Simulation summary

We ran r²SCAN + spin-orbit coupling on holes in BaAgVS4 in P2_1/m, no. 11 (remark: The undoped crystal's own electrons and holes change the coefficient by 10 μV/K or more up to 10¹⁸ per cm³ at 900 K, and the second set's often at heavier doping and lower temperature too. Those values hang on the gap, and on giving electrons and holes the same relaxation time. r2SCAN usually makes a gap too narrow) and found that its Seebeck coefficient at 900 K (doping 1e+18 per cm³) is 587 μV/K, its Seebeck coefficient at 900 K (doping 1e+19 per cm³) is 556 μV/K, its Seebeck coefficient at 900 K (doping 1e+20 per cm³) is 361 μV/K and its Seebeck coefficient at 900 K (doping 1e+21 per cm³) is 173 μV/K.
When holes in KSc2F7 in Cmmm, no. 65 is calculated with r²SCAN + spin-orbit coupling (remark: The holes are so heavy that they may hop rather than move in bands, which the calculation assumes), the Seebeck coefficient at 900 K (doping 1e+18 per cm³) is 924 μV/K, the Seebeck coefficient at 900 K (doping 1e+19 per cm³) is 726 μV/K, the Seebeck coefficient at 900 K (doping 1e+20 per cm³) is 527 μV/K and the Seebeck coefficient at 900 K (doping 1e+21 per cm³) is 328 μV/K.